Simulation summary

Q: What does r²SCAN+rVV10 give for tetragonal AgAlHg₂Te₄(110) [#121] (AgAlTe₂ termination above Te, from the bulk band edges)?
A: The surface EA is 4.70 eV.